Calculations on B7 Cr1 Y3 in Cmcm with DFT-r2SCAN yield an avg. Bader vol. (Y) of 13.7 Å3, an avg. Bader vol. (Cr) of 9.8 Å3 and an avg. Bader vol. (B) of 11.0 Å3. With DFT-r2SCAN, we obtain for Pd1 Pt1 Sn4 Sr2 in Amm2 an avg. Bader vol. (Sr) of 20.1 Å3, an avg. Bader vol. (Pd) of 23.4 Å3, an avg. Bader vol. (Pt) of 27.0 Å3 and an avg. Bader vol. (Sn) of 28.1 Å3. Calculations on C$_7$H$_5$BrO$_2$ in P2$_1$/c with r²SCAN+rVV10 yield an avg. Bader vol. (C) of 10.0 Å3, an avg. Bader vol. (H) of 5.3 Å3, an avg. Bader vol. (O) of 16.5 Å3 and an avg. Bader vol. (Br) of 37.2 Å3. Calculations on Ag3 Au1 in I4/mmm with DFT-r2SCAN yield an avg. Bader vol. (Ag) of 16.5 Å3 and an avg. Bader vol. (Au) of 19.9 Å3. Calculations on Am1 Eu1 O6 Ti1 Zr1 in F$\bar{4}$3m with r²SCAN+U yield an avg. Bader vol. (Eu) of 17.8 Å3, an avg. Bader vol. (Am) of 19.8 Å3, an avg. Bader vol. (Zr) of 9.5 Å3, an avg. Bader vol. (Ti) of 6.7 Å3 and an avg. Bader vol. (O) of 12.7 Å3. Calculations on Al1 Ga2 Ge2 Pd1 Sc3 in Amm2 with DFT-r2SCAN yield an avg. Bader vol. (Sc) of 11.7 Å3, an avg. Bader vol. (Pd) of 24.5 Å3, an avg. Bader vol. (Ga) of 17.7 Å3, an avg. Bader vol. (Al) of 9.2 Å3 and an avg. Bader vol. (Ge) of 26.2 Å3. With DFT-r2SCAN, we obtain for Ba2 In3 Zn5 in P$\bar{4}$m2 an avg. Bader vol. (Ba) of 27.8 Å3, an avg. Bader vol. (Zn) of 21.3 Å3 and an avg. Bader vol. (In) of 28.6 Å3. Calculations on Cl4 Pb1 Rb2 in Pbam with r²SCAN+rVV10 yield an avg. Bader vol. (Rb) of 27.4 Å3, an avg. Bader vol. (Pb) of 24.9 Å3 and an avg. Bader vol. (Cl) of 35.2 Å3. Calculations on Al1 Ca1 F1 O4 Sr2 in Fmmm with DFT-r2SCAN yield an avg. Bader vol. (Sr) of 15.6 Å3, an avg. Bader vol. (Ca) of 11.5 Å3, an avg. Bader vol. (Al) of 3.5 Å3, an avg. Bader vol. (O) of 15.4 Å3 and an avg. Bader vol. (F) of 12.5 Å3. With r²SCAN+rVV10, we obtain for In1 P1 S4 in C2/m an avg. Bader vol. (In) of 15.5 Å3, an avg. Bader vol. (P) of 10.4 Å3 and an avg. Bader vol. (S) of 27.7 Å3. Calculations on Cu6Al in R-3 with DFT-r2SCAN yield an avg. Bader vol. (Cu) of 12.4 Å3 and an avg. Bader vol. (Al) of 8.9 Å3. Calculations on Br12 Cs4 Li1 Mn3 in Im$\bar{3}$m with r²SCAN+U+rVV10 yield an avg. Bader vol. (Cs) of 36.3 Å3, an avg. Bader vol. (Li) of 4.1 Å3, an avg. Bader vol. (Mn) of 11.7 Å3 and an avg. Bader vol. (Br) of 35.5 Å3. With DFT-r2SCAN, we obtain for Ta2Te4O13 in P-1 an avg. Bader vol. (Ta) of 9.0 Å3, an avg. Bader vol. (Te) of 17.0 Å3 and an avg. Bader vol. (O) of 14.7 Å3. With DFT-r2SCAN, we obtain for Pt2 Sr2 Zn1 in Immm an avg. Bader vol. (Sr) of 19.3 Å3, an avg. Bader vol. (Pt) of 29.5 Å3 and an avg. Bader vol. (Zn) of 19.4 Å3. With r²SCAN+rVV10, we obtain for Ga1 Pt1 Sr2 in R3m an avg. Bader vol. (Sr) of 36.0 Å3, an avg. Bader vol. (Pt) of 36.6 Å3 and an avg. Bader vol. (Ga) of 24.5 Å3. Calculations on Y4Zr3O12 in P1 with DFT-r2SCAN yield an avg. Bader vol. (Y) of 12.3 Å3, an avg. Bader vol. (Zr) of 10.3 Å3 and an avg. Bader vol. (O) of 14.1 Å3. Calculations on Se1 Si1 Te2 Y4 in P2/m with r²SCAN+rVV10 yield an avg. Bader vol. (Y) of 16.6 Å3, an avg. Bader vol. (Si) of 34.8 Å3, an avg. Bader vol. (Te) of 40.0 Å3 and an avg. Bader vol. (Se) of 32.5 Å3. With r²SCAN+rVV10, we obtain for Br8 Ra3 Rb2 in C2/m an avg. Bader vol. (Rb) of 30.0 Å3, an avg. Bader vol. (Ra) of 33.4 Å3 and an avg. Bader vol. (Br) of 46.8 Å3. Calculations on Bi1 Ca1 O5 V1 in Pbca with DFT-r2SCAN yield an avg. Bader vol. (Ca) of 11.9 Å3, an avg. Bader vol. (Bi) of 21.4 Å3, an avg. Bader vol. (V) of 7.5 Å3 and an avg. Bader vol. (O) of 15.6 Å3. With r²SCAN+rVV10, we obtain for C$_{12}$H$_{12}$AgK$_5$N$_2$O$_{22}$S$_4$ in P$\bar{1}$ an avg. Bader vol. (S) of 5.0 Å3. Calculations on Se3 Si1 Te4 Y8 in R$\bar{3}$m with r²SCAN+rVV10 yield an avg. Bader vol. (Y) of 16.7 Å3, an avg. Bader vol. (Si) of 34.3 Å3, an avg. Bader vol. (Te) of 40.1 Å3 and an avg. Bader vol. (Se) of 32.1 Å3. Calculations on Ca3 Sr1 Zn8 in P3m1 with DFT-r2SCAN yield an avg. Bader vol. (Sr) of 19.1 Å3, an avg. Bader vol. (Ca) of 14.8 Å3 and an avg. Bader vol. (Zn) of 22.3 Å3. Calculations on Al1 Rh8 in I4/mmm with DFT-r2SCAN yield an avg. Bader vol. (Rh) of 14.8 Å3 and an avg. Bader vol. (Al) of 5.3 Å3. With DFT-r2SCAN, we obtain for Al1 Ca2 Sn1 in P2$_1$/m an avg. Bader vol. (Ca) of 16.4 Å3, an avg. Bader vol. (Al) of 35.3 Å3 and an avg. Bader vol. (Sn) of 49.3 Å3. Calculations on Cu1 Ga1 Zn2 in Pmmn with DFT-r2SCAN yield an avg. Bader vol. (Cu) of 13.6 Å3, an avg. Bader vol. (Zn) of 13.4 Å3 and an avg. Bader vol. (Ga) of 15.5 Å3. With DFT-r2SCAN, we obtain for Fe1 Ge1 O1 S1 in P2$_1$2$_1$2$_1$ an avg. Bader vol. (Fe) of 12.8 Å3, an avg. Bader vol. (Ge) of 16.8 Å3, an avg. Bader vol. (O) of 14.5 Å3 and an avg. Bader vol. (S) of 27.4 Å3. Calculations on Ca2 Pb1 Se4 Sr1 in P2/m with r²SCAN+rVV10 yield an avg. Bader vol. (Sr) of 19.1 Å3, an avg. Bader vol. (Ca) of 14.1 Å3, an avg. Bader vol. (Pb) of 25.5 Å3 and an avg. Bader vol. (Se) of 37.4 Å3. With DFT-r2SCAN, we obtain for In1 Rh3 Sn2 Y3 in Amm2 an avg. Bader vol. (Y) of 15.3 Å3, an avg. Bader vol. (Rh) of 24.6 Å3, an avg. Bader vol. (In) of 22.5 Å3 and an avg. Bader vol. (Sn) of 23.5 Å3. Calculations on Rb2Pu(BO3)2 in R-3m with r²SCAN+U yield an avg. Bader vol. (Rb) of 23.6 Å3, an avg. Bader vol. (Pu) of 16.2 Å3, an avg. Bader vol. (B) of 1.7 Å3 and an avg. Bader vol. (O) of 16.3 Å3. Calculations on Ga1 Ru5 V4 in P4/mmm with DFT-r2SCAN yield an avg. Bader vol. (V) of 9.2 Å3, an avg. Bader vol. (Ru) of 17.2 Å3 and an avg. Bader vol. (Ga) of 11.3 Å3. With DFT-r2SCAN, we obtain for Al1 Au3 Ga4 Sr2 in P$\bar{4}$m2 an avg. Bader vol. (Sr) of 18.8 Å3, an avg. Bader vol. (Au) of 27.7 Å3, an avg. Bader vol. (Ga) of 19.1 Å3 and an avg. Bader vol. (Al) of 14.3 Å3. Calculations on P1 Sr3 in Pnma with r²SCAN+rVV10 yield an avg. Bader vol. (Sr) of 31.3 Å3 and an avg. Bader vol. (P) of 46.1 Å3.